Q: What does GGA-PBEsol give for Cd1 Pb4 Se5 (space group #139)?
A: The calculated Eg (direct) is 0.429 eV.